formula & symmetry & system & functional & result & expt. \\
\hline
amorphous Si64Al36 oxynitride with 35% N & - & - & a learned potential & ρ$_{mass}$ 2.736 g/cm³; number density of atoms 81.730 atoms/nm³; average cation coordination number 4.089 & - \\
Sc$_2$VB$_6$ & P6/mmm, No. 191 & - & r2SCAN meta-GGA & electric field gradient V$_{zz}$ at Sc 0.69 ×10²¹ V/m²; (V$_{xx}$ − V$_{yy}$)/V$_{zz}$ at the Sc site 0.00; magnitude of the Sc quadrupole coupling constant 3.69 MHz; highest-frequency Sc NQR line 0.791 MHz; electric field gradient V$_{zz}$ at V 2.59 ×10²¹ V/m²; (V$_{xx}$ − V$_{yy}$)/V$_{zz}$ at the V site 0.00 & - \\
Sc$_4$ZrCo & C2/m, No. 12 & - & r2SCAN + SOC & Zr orbital magnetic moment (spin quantization axis along b) -0.009 μB; Co orbital magnetic moment (spin quantization axis along b) 0.040 μB & - \\
YTe & P-6m2 & - & HSE06 hybrid DFT & calculated bandgap 0.00 eV & YTe (Fm-3m): band gap = 0 eV (a metal, no gap) \\
Mg$_2$HfS$_3$O & Cm, No. 8 & - & r2SCAN+D3(BJ) & lowest q = 0 optical phonon frequency ν$_{opt}$ (minus sign if imaginary) 94.51 cm⁻¹; ⟨ε$_∞$⟩ 4.612; direction-averaged n(0) 2.147 & - \\
3R-MoTe$_2$ & R3m, No. 160 & Mo-site Fe (FeMo) & r2SCAN+rVV10 with HSE06 band edges & ε(2−/−) − E$_v$ 1.18 eV; E$_c$ − ε(2−/−) 0.07 eV & - \\
La2Sc3LuO9 & P3m1 & - & r2SCAN meta-GGA & directionally averaged hole effective mass (harmonic mean) 7.408 mₑ & - \\
TiPoO4 & P21 & - & r2SCANh & static dielectric constant κ 35.1 & - \\